crystal, space group, functional, average distance from the Si site to its first coordination shell [Å]
Co2NiSi3, C2/m, GGA-PBEsol, 2.538